formula  space group  functional  remark  result
CeRhIn  P-62m  PBEsol  -  net magnetic moment 0.00 μB/formula unit
TaNi15Sb4  P4/mmm  r2SCAN  the magnetic order is undecided  total spin moment per formula unit 2.31 μB
Nb3Al2  I4/mmm  r2SCAN  -  net moment 0.00 μB per formula unit
NaPO₂F₂  P4̄2₁m  rev-vdW-DF2  -  net moment 0.00 μB per formula unit
YPdCu₂AuPb  Cm  r2SCAN  -  total spin moment 0.00 μB/formula unit
Hf₂VS₃Te₃  P3m1  rVV10+SOC  another spin order may be lower  total magnetic moment per formula unit 1.3 μB
Mg₃₁BAsSe₃₁  R3m  HSEsol  -  net magnetic moment per formula unit 0.00 μB
Sc₂Fe₁₇C₃  R3̄m  PBE  another spin order may be lower  net moment per formula unit 32.59 μB
Li4CoO3  Cc  PBE+U  another spin order may be lower  total spin moment per formula unit 3.00 μB
CoPd₂PtNi₄  P4/mmm  LDA  another spin order may be lower  net moment per formula unit 5.36 μB
A-type Y2O3  P-3m1  r2SCANh  -  net magnetic moment 0.00 μB/formula unit
TiCo₅  Cm  r2SCAN  doubtful: a reported test of magnetic order or of stability may not show what is said of it; another spin order may be lower  magnetic moment 6.39 μB per formula unit